compound	space group	theory	elastic constant (C15) [GPa]
rhombohedral MgMn2(BO3)2	R3	r2SCAN+U	1.7